Simulation summary

## GdBi₃V₄O₁₆ (C222)
r2SCAN meta-GGA results
unit-cell volume: 680.6 Å³
number of formula units Z: 2
volume per atom: 14.18 Å³

## Ti₂C (P-3m1)
OFR2 results
unit-cell volume: 39.31 Å³
number of atoms in the cell: 3